inyoite (CaB₃O₃(OH)₅·4H₂O) by r²SCAN+D4 → volume 8.2 Å³/atom
Hf₅Ge₃/InAs(100) contact by r²SCAN with HSE06 band edges (remark: this method failed its lab check) → electron barrier -0.37 eV, hole barrier 0.62 eV
ZrTaNb₂N₄ [No. 25] by DFT (PBEsol) → lowest optical phonon at the zone centre (negative if imaginary) 143.5 cm⁻¹, electron-phonon coupling constant λ 0.402, electrons' mean free path at 300 K 6.461 nm
amorphous C57H43 at 1.752 g/cm³ by r²SCAN+rVV10 (remark: a learned potential made the glass) → harmonic heat capacity (500 K) 1.72 J/(g K), harmonic heat capacity (600 K) 1.98 J/(g K)
Sc₄Ga₃Ge [No. 25], neutral antisite scandium on the gallium sublattice (site 1 of 3), vs. pure elements, 32 atoms/cell by SOGGA11 (remark: doubtful: it includes the strain energy of another functional's geometry) → formation energy 2.88 eV
Sr₃N₂ [No. 206] by DFT (r2SCAN) → shear modulus 24 GPa, Young's modulus 62 GPa
Cr₂Se₂S [No. 11] by hybrid DFT (HSE06) → theoretical band gap 1.17 eV
Ba2GaZrTe5 [Cmc21] by r²SCAN+rVV10 → mean Bader basin volume (Ba) 28.1 Å³, mean Bader basin volume (Ga) 18.3 Å³, mean Bader basin volume (Zr) 16.9 Å³, mean Bader basin volume (Te) 43.2 Å³
VFe₃Pt₄ [No. 51] by DFT (r2SCAN) → states at the Fermi level per eV per atom of its element (V 3d) 1.00, states at the Fermi level per eV per atom of its element (Fe 3d) 0.63, states at the Fermi level per eV per atom of its element (Pt 5d) 0.23
MnCoB₃ [No. 63] by DFT (r2SCAN) → largest atomic moment 2.61 μB, magnetisation 0.00 T, size of the spin polarisation at Fermi level 0.00 %, lead of parallel spins over the best other order -95 meV per magnetic atom
C₁₃H₁₅NO₃ [No. 2] by r²SCAN+rVV10 → hole mass (at 2° from a) 2.9 m_e, hole mass (at 11° from [111]) 18 m_e
GaAl₂N₃ [No. 9], substitutional magnesium impurity at the gallium site, at the defect's most favorable μ limit by r²SCAN with HSE06 band edges (remark: further charges may be stable) → formation energy with Fermi level in mid gap 0.84 eV
RbTi2(PO4)3 [R-3c], at 600 K by DFT (r2SCAN) → lattice thermal conductivity (a) 1.5 W/(m K), lattice thermal conductivity (b) 1.5 W/(m K), lattice thermal conductivity (c) 1.7 W/(m K)
VMnNi₆ [No. 123] by r²SCAN+SOC → spin magnetisation 0.69 T
Zr2NiIr2CuAl2 [P-4m2] by DFT (r2SCAN) → quadrupole coupling size (Ni) 0.995 MHz, highest NQR line (Ni) 0.501 MHz, field gradient Vzz (Cu) -0.16 ×10²¹ V/m², field gradient's asymmetry (Cu) 0.25, quadrupole coupling size (Cu) 0.876 MHz, highest NQR line (Cu) 0.442 MHz
rhombohedral As₂Te₃, valence-band holes by r²SCAN+SOC (remark: The undoped crystal's own electrons and holes change the coefficient by 10 μV/K or more up to 10¹⁸ per cm³ at 300 K, up to 10¹⁹ at 600 K and up to 10²⁰ at 900 K, and the second set's often at heavier doping and lower temperature too. Those values, of which some even have their sign reversed, hang on the gap, and on giving electrons and holes the same relaxation time. r2SCAN usually makes a gap too narrow. HSE06 gives these bands a gap of 0.38 eV) → highest power factor over relaxation time (300 K) 15 ×10¹⁰ W/(m K² s), highest power factor over relaxation time (600 K) 49 ×10¹⁰ W/(m K² s), highest power factor over relaxation time (900 K) 95 ×10¹⁰ W/(m K² s)